DFT results

According to r2SCAN meta-GGA, the (311) surface of Gd2ZnO4 (space group C2/m) (top layer Gd2ZnO, then 3 O) has a moment within spheres of topmost atoms (Gd) of 6.81 μB.
According to r2SCAN meta-GGA, SrLuCuSeS2 (space group Cmcm) has an electron density of states mass of 0.75 m_e, an effective density of conduction states at 300 K of 1.6e+19 per cm³, a distance to the next conduction band of 0.44 eV, a hole mass of 0.92 m_e, a hole density of states mass of 1.3 m_e and an effective density of valence states at 300 K of 3.7e+19 per cm³.
At the r2SCAN+rVV10 level, IrSe3 (space group P-1) (no spin) shows a formation energy of -0.34 eV/atom.
According to DFT (PBEsol), InGaAl2P4 (space group Cm) (biaxial ε∥ = -3%, (001) plane) has a lowest optical phonon at the zone centre (negative if imaginary) of 56.63 cm⁻¹, a mean electronic relative permittivity of 9.455 and a long-wavelength refractive index (mean over directions) of 3.075.
At the HSE06+BSE level, AlHfNbO6 (space group P-31c) shows a binding energy of the lowest direct exciton of 0.801 eV and a refractive index at 589 nm with excitons of 2.304.
According to r2SCAN+rVV10, CaCN2 (01-12) (R-3m) with a ZrC (100) (Fm-3m) overlayer has a shortest distance across of 2.44 Å and an interface dipole of 0.814 eV.
At the r2SCAN meta-GGA level, amorphous silicon calcium aluminum oxynitride (Ca/(Si+Ca+Al) = 0.22, Al/(Si+Ca+Al) = 0.16, N/(N+O) = 0.59) (remark: a learned potential made the glass) shows a static dielectric constant of 9.948.
According to PBEsol against the same mixture relaxed again, Sc6Co8Ir8Si7 (space group Fm-3m) (compare: mixture) has an energy in PBEsol above the mixture of its competing phases of 20 meV per atom.
At the r2SCAN meta-GGA level, PdPtCuIn (space group I-4m2) shows a volume of 15.3 Å³/atom.
At the r2SCAN+rVV10 with HSE06 band edges level, Ti6O (10-11) (P-31c) on top of ZnGa2S4 (100) (I-4) (remark: this method failed a lab check: a barrier's change between two metals on one substrate) shows an electron barrier of 1.04 eV and a hole barrier of 2.53 eV.
At the r2SCAN+rVV10 level, a-Sn0.41Al0.26In0.18Zn0.15O1.63 (remark: a learned potential made the glass) shows an electronic dielectric constant of 3.94 and a static dielectric constant of 13.4.
At the rev-vdW-DF2 level, Rh2GeAs (space group Pmc21) (remark: doubtful: it includes the strain energy of another functional's geometry) shows a formation energy of -0.54 eV/atom.
According to M06-SX, Pb6S5Se (space group C2/m) has a calculated band gap of 0.93 eV.
According to HSE06 hybrid DFT, Zn2SnSiP4 (space group I-4) has a calculated least direct gap of 2.17 eV and a calculated band gap with spin-orbit coupling of 1.92 eV.
According to r2SCAN+rVV10, C18H10F4 (space group P-1) has a nearest neighbours (C–H) of 1.08 Å, a nearest neighbours (C–F) of 1.35 Å and a nearest neighbours (C–C) of 1.38 Å.
At the r2SCAN meta-GGA level, half-Heusler VRuSb (space group F-43m) shows a relative energy of the ZrBeSi-type form of 498 meV per atom.
At the r2SCAN+rVV10 level, a randomly mixed alloy of InAs1−xSbx (x = 0.111) (space group F-43m) shows a mixing energy of 7.0 meV/atom, an interaction parameter of 0.142 eV per shared site, a density of 5.62 g/cm³ and a volume above Vegard's law of 0.0 %.
At the r2SCAN with HSE06 band edges level, promethium replacing calcium in Sr2CaWO6 (space group P21/c) (in the growth limit that most favours this defect) (remark: further charges may be stable) shows a formation energy with Fermi level at valence band top (charge +1) of -3.61 eV.
At the HSE06 hybrid DFT level, C6H12CaMnO12 (space group C2/c) shows a sizes of the largest moments within atomic spheres (Mn) of 4.27 μB.
According to r2SCAN meta-GGA, Sc2RhCuGa4 (space group Amm2) has a highest phonon energy of 33 meV.
At the r2SCAN+rVV10 level, TaCu (space group Cmcm) shows a density of states within about 0.2 eV of the Fermi level of 0.639 states/eV per atom and a mean Fermi velocity of 4.286 10⁵ m/s.
At the r2SCAN with HSE06 band edges level, a missing antimony atom in double perovskite Ba2ScSbO6 (in the growth limit that most favours this defect) (remark: further charges may be stable) shows a formation energy with Fermi level in mid gap of 3.04 eV.
At the r2SCAN with HSE06 band edges level, O vacancy in Sc2TeO6 (space group P42/mnm) (site 4f at 0.29 0.29 0) (remark: further charges may be stable) shows a zero phonon line (electron capture at charge +1) of 2.52 eV, a relaxation energy (electron capture at charge +1) of 1.20 eV, a mean phonon energy (electron capture at charge +1) of 64 meV, a lower bound on the Huang Rhys factor (electron capture at charge +1) of 18.8, a classical barrier to nonradiative capture (electron capture at charge +1) of 0.36 eV and an emission peak if radiative (electron capture at charge +1) of 1.32 eV.
At the HSE06 hybrid DFT level, LaAu3F12 (space group R-3c) shows a calculated band gap of 4.52 eV.
At the r2SCAN shifted to the HSE06 gap level, Ag2BiGaS4 (space group Pmn21) shows a refractive index at 589 nm (along a) of 3.26, a refractive index at 589 nm (along b) of 2.71 and a refractive index at 589 nm (along c) of 2.90.
According to r2SCAN+D4, the (10-13) surface of Ge3TeSe2 (space group P3m1) has a surface energy of 0.33 J/m2.
According to r2SCAN+rVV10, Ca2LaBiN (space group P4/mmm) has an electrons per atom (filled shells, La 5d) of 2.2, a band centre from the Fermi level (filled shells, La 5d) of -2.91 eV, an electrons per atom (filled shells, La 4f) of 0.2, a band centre from the Fermi level (filled shells, La 4f) of -2.64 eV, an electrons per atom (filled shells, Bi 6s) of 1.7 and a band centre from the Fermi level (filled shells, Bi 6s) of -11.72 eV.
According to HSE06 + spin-orbit coupling, electrons in BaGe2As2 (space group P42mc) has a Seebeck coefficient at 600 K (doping 1e+18 per cm³) of -568 μV/K, a Seebeck coefficient at 600 K (doping 1e+19 per cm³) of -373 μV/K, a Seebeck coefficient at 600 K (doping 1e+20 per cm³) of -191 μV/K and a Seebeck coefficient at 600 K (doping 1e+21 per cm³) of -57 μV/K.
At the r2SCAN meta-GGA level, Na2Ho2B2TeO10 (space group P21/c) shows an electrons per atom (filled shells, Ho 5d) of 1.2, a band centre from the valence band top (filled shells, Ho 5d) of -2.79 eV, an electrons per atom (filled shells, B 2p) of 1.1, a band centre from the valence band top (filled shells, B 2p) of -4.06 eV, an electrons per atom (filled shells, Te 5s) of 0.7 and a band centre from the valence band top (filled shells, Te 5s) of -9.49 eV.
At the r2SCAN+D4 level, Mg2CdZnS4 (space group P-4m2) shows a static dielectric constant of 7.4.
According to PBEsol0, InAl2As2Bi (space group P3m1) has a calculated smallest direct gap of 0.824 eV.
According to r2SCAN+rVV10, RbKI2 (space group R-3m) has an energy above hull of 1 meV/atom, a cohesive energy of 2.87 eV/atom, a density of 3.43 g/cm³ and a formation energy with spin-orbit coupling of -1.687 eV/atom.